Ba2PdS [Imma] | HSE12s (remark: doubtful: it includes the strain energy of another functional's geometry) | total-energy difference E − E(ordered R-3m) -3.307 meV atom⁻¹